{"formula": "cubic perovskite CsCdBr₃", "xc": "DFT (r2SCAN)", "volume of the conventional unit cell [Å³]": 170.5, "number of formula units Z": 1}
{"formula": "Rb2YScSeS3", "sg": "Pm", "xc": "DFT (PBEsol)", "unit cell volume [Å³]": 206.0, "number of atoms in the cell": 8}
{"formula": "ScPt₅Si", "sg": "P4/mmm", "xc": "r2SCAN+rVV10", "volume of the unit cell [Å³]": 108.4, "number of formula units Z": 1}
{"formula": "ScNi", "sg": "Pm3̄m", "xc": "PET-OMAD-S (machine-learned potential)", "volume of the unit cell (2 atoms) [Å³]": 30.39}
{"formula": "YZr₅N₈", "sg": "Pmn2₁", "xc": "DFT (r2SCAN)", "unit cell volume (Z = 2) [Å³]": 360.4}
{"formula": "Ti₂ZnN MAX phase", "xc": "DFT (r2SCAN)", "volume of the unit cell [Å³]": 104.2, "number of formula units Z": 2}
{"formula": "AlB2N3", "sg": "Cmc21", "xc": "DFT (PBEsol)", "unit-cell volume [Å³]": 172.4, "number of formula units Z": 4}
{"formula": "Y2B3C", "sg": "Imm2", "xc": "DFT (r2SCAN)", "unit-cell volume [Å³]": 136.2, "number of atoms in the cell": 12}
{"formula": "GeSnO₂Cl₂", "sg": "P4mm", "xc": "DFT (LDA)", "unit cell volume [Å³]": 94.65, "number of formula units Z": 1}
{"formula": "pyrochlore La₂Zr₂O₇", "xc": "HSE12", "volume of the unit cell [Å³]": 1248, "number of formula units Z": 8}
{"formula": "Pr₂O₂Te", "sg": "I4/mmm", "xc": "DFT (r2SCAN)", "conventional cell volume [Å³]": 219.3, "number of atoms in the cell": 10}
{"formula": "Mn₂Ge₂Se₃Te", "sg": "Pm", "xc": "rev-vdW-DF2", "unit cell volume [Å³]": 177.8, "number of formula units Z": 1}